First-principles data

Zr5HfN6 in C2/m | r2SCAN | reflectance difference between polarizations at 633 nm: 0 points | ⟨ε_2^inter⟩ (λ = 800–2500 nm): 7.4 | mean absorption cross section per unit volume of a small sphere in water at wavelengths from 700 to 1350 nm: 0.6 μm² per μm³ | mean absorption cross section per unit volume of a small sphere in water at wavelengths from 400 to 700 nm: 70.5 μm² per μm³
Hf6Sc8ZnN15 in R-3m | r2SCAN | reflectance difference between polarizations at 633 nm: 16 points | CIELAB a* − b*: 67